Calculated properties

| crystal | space group | system | theory | chemical isomer shift of europium with respect to EuF3 [mm/s] | signed quadrupole coupling constant (QCC) of Eu [mm/s] | europium electric field gradient (V_zz) [×10²¹ V/m²] | EFG asymmetry parameter η at the Eu site |
|---|---|---|---|---|---|---|---|
| monoclinic In4Eu | C2/m | 151Eu Mössbauer parameters | r²SCAN | -11.4 | 5.22 | 4.15 | 0.56 |